Calculations on tetragonal Y₂RhCu₃Ge₄ (P-4m2) with DFT (r2SCAN) yield an imaginary part of the interband dielectric function at 3 eV of 12 and an imaginary part of the interband dielectric function at 5 eV of 9.1.
With DFT (r2SCAN), we obtain for the MnP-type PdSn (110) surface (8.3-Å-thick slab) a γ_surf of 1.2 J/m².
With DFT (r2SCAN), we obtain for orthorhombic Cu₅Zn (Cmmm) a G of 52.8 GPa, an elastic modulus (E) of 142 GPa, a ν of 0.35, a ρ_calc of 9.02 g cm⁻³, a hydrostatic bulk modulus of 153 GPa and a universal elastic anisotropy (AU) of 2.1.
With DFT (PBEsol), we obtain for hexagonal BaRh₃Zn₂ (P6/mmm) (under biaxial strain of -3.6% in the (0001) plane) (remark: doubtful: the average over energy may be far from the value at the Fermi level itself, and can even change the other way) a D(E) averaged from about 0.2 eV below to about 0.2 eV above EF of 1.173 states/eV per atom.
With DFT (r2SCAN), we obtain for orthorhombic yttrium oxytungstate (Y₂WO₆) (P2₁2₁2₁) a wavenumber shift per unit pressure of the highest-lying mode of 3.9 cm-1/GPa, a mode Grüneisen parameter of the highest-frequency phonon of 0.69, a lowest mode Grüneisen parameter γi, excluding modes below 50 cm-1 of -0.1 and a K0 of 148 GPa.
With r²SCAN+rVV10, we obtain for the (100) face of monoclinic trifluorochlorosilane (SiClF₃) (P2₁) a γ_surf of 0.1 J/m².
Calculations on triclinic Sr₅Bi₃O₁₂ (P-1) with r²SCAN, from the Fermi surface yield an average plasma frequency of 1.20 eV.
With DFT (r2SCAN), we obtain for cubic MnCoRuAl (F-43m) a DOS at the Fermi level of 0.40 per eV per atom.
Calculations on trigonal KAlSiO₄ (P31c) with hybrid DFT (HSE06) yield a calculated minimum vertical gap between the valence and conduction bands of 6.34 eV and a calculated band gap with SOC of 6.34 eV.
Calculations on B on Al's site next to S on N's site in wurtzite AlN (P63mc) with DFT (r2SCAN) yield an association energy (B_Al× + S_N• -> (B_Al–S_N)•, isolated defects minus complex) of 1.11 eV.
Calculations on HgGa2Se2 (P-6m2) with r²SCAN+rVV10 yield a volume per atom of 26 Å3/atom.
With DFT (r2SCAN), we obtain for monoclinic RbOsV₂O₈ (C2/m) a volume per atom of 17 Å3/atom.
With DFT (r2SCAN), we obtain for monoclinic CaLaRu₂Si₄ (Pm) an imaginary part of the interband dielectric function at 3 eV of 14 and an imaginary part of the interband dielectric function at 5 eV of 8.3.
Calculations on monoclinic Na₂Ni₂CoO₆ (C2/m) with r²SCAN+U yield a ΔE to next VB (same spin) of 0.34 eV.
With DFT (r2SCAN), we obtain for orthorhombic Sr₂PdAg₃ (Pmm2) an imaginary part of the interband dielectric function at 0.5 eV of 17, an imaginary part of the interband dielectric function at 0.75 eV of 8.4, an imaginary part of the interband dielectric function at 1 eV of 7.7, an imaginary part of the interband dielectric function at 1.25 eV of 16, an imaginary part of the interband dielectric function at 1.5 eV of 15 and an imaginary part of the interband dielectric function at 2 eV of 13.
With r²SCAN+rVV10 with HSE06 band edges, we obtain for beryllium(0001)/copper aluminum diselenide (110) (remark: this method failed a lab check: a barrier's change between two metals on one substrate) an n-type Schottky barrier height of 0.87 eV and a p-type Schottky barrier height of 1.44 eV.
With r²SCAN+rVV10, we obtain for molybdenum monocarbide (10-11) on top of antimony telluride (0001) (remark: this method failed a lab check: work of separation) an interface separation energy of 1.25 J/m².
Calculations on rhombohedral La₅Mn₂B₆ (R-3m) with DFT (r2SCAN) yield a ρ_calc of 6.22 g cm⁻³.
With PET-OMAD-S (machine-learned potential), we obtain for Mg2Cd2SeS3 (Imm2) a bulk modulus K of 74 GPa.
With DFT (LDA), we obtain for tetragonal RuCo₂PdNi₄ (P-4m2) a D(E) averaged from about 0.2 eV below to about 0.2 eV above EF of 1.569 states/eV per atom, a spin polarization near EF of -23.26 % and a largest local spin magnetic moment μ_spin of 1.266 Bohr magnetons.
Calculations on monoclinic MgHf₂N₃ (C2/m) with DFT (r2SCAN) yield a bulk modulus K of 232 GPa.
Calculations on monoclinic TlCu₂ICl₂ (P2₁/m) with r²SCAN+rVV10 yield an energy separation ΔE to the next valence band of 0.00 eV.
Calculations on monoclinic BaO₄ (P2/m) with SCAN+rVV10 yield a formation energy from the elements of -1.1 eV/atom.
Calculations on MgSc2Zr (P4/mmm) with hybrid DFT (HSE06) (remark: without LO-TO splitting) yield a top zone-centre optical mode of 246 cm-1.